Formula; Space group; Case; experiment; Theory; Remark; Result
MgHfN2; No. 141; -; -; r2SCAN; -; highest polar longitudinal optical phonon frequency 723 cm⁻¹
melt-quenched amorphous (Ga2O3)0.653(GeO2)0.347; -; -; -; r2SCAN with HSE06's shift; a learned potential made the glass; refractive index at 633 nm 1.850
La2ZnO4; No. 64; -; -; r2SCAN; -; "density ρ 6.87 g cm⁻³; decomposition energy (negative if stable) 58 meV per atom; cohesive energy (E_coh) 5.99 eV/atom"
Magnéli phase V7O13; -; -; -; HSE06; -; "density of states effective mass of holes 3.2 m_0; effective valence band density of states (300 K) 1.5e+20 per cm³"
Tb3CuSiSe7; No. 173; -; -; r2SCAN; -; "minimum Si–Se interatomic distance 2.25 angstrom; minimum Cu–Se interatomic distance 2.35 angstrom; minimum Tb–Se interatomic distance 2.87 angstrom"
K4Ba2GeP4; No. 9; -; -; r2SCAN + SOC; -; "valence-band spin-splitting energy 7 meV; spin-splitting coefficient α_VB 0.12 eV Å; SOC-induced conduction-band spin splitting 0.00 meV"
LiSrYS3; No. 12; -; -; r2SCAN; -; volume 23 Å^3/atom
Ni2PtSi4; No. 166; -; -; r2SCAN; -; "width of the hyperbolic frequency range 0.00 eV; mean ε2 over 800–2500 nm (interband only, no Drude term) 16"
Ti2Al5Ge; No. 65; -; -; PBEsol; -; compression modulus 114 GPa
P-6m2 WC(10-10) on R-3m KYS2(0001); -; -; -; r2SCAN+rVV10; this method failed a lab check: work of separation; ideal work of separation 0.450 J m⁻²
spinel MgGa2O4; Fd-3m; -; density = 5.298 g/cm³ (spinel, X-ray density); r2SCAN; -; "density ρ 5.22 g cm⁻³; decomposition energy (negative if stable) 20 meV per atom; cohesive energy (E_coh) 5.05 eV/atom"
tetragonal BaNi2As2; I4/mmm; (103) surface, ending in Ni over As; -; r2SCAN; -; surface energy σ 0.6 J m⁻²
BaIr4In6; No. 121; -; -; r2SCAN; -; mean ε2 over 800–2500 nm (interband only, no Drude term) 32
(100) α-Sr2VO4 surface; -; 7.6 Å thick; -; r2SCAN+rVV10; -; "average DOS within approximately ±0.2 eV of the Fermi level 0.154 states/eV per atom; spin polarization P close to the Fermi level 100 %; max. atomic spin moment m_s 1.155 μ_B"
junction between GaAs and GaAs1−xPx (x = 0.4375) on GaAs(110); -; -; -; HSE06 + SOC; -; "E_c(GaAs0.5625P0.4375) - E_c(GaAs) 0.141 eV; E_v(GaAs) - E_v(GaAs0.5625P0.4375) 0.146 eV; calculated bandgap of GaAs 1.304 eV; calculated bandgap of GaAs0.5625P0.4375 1.591 eV"
SrTa2H6; No. 227; -; -; r2SCAN; -; total magnetic moment per atom 0.0 μ_B/atom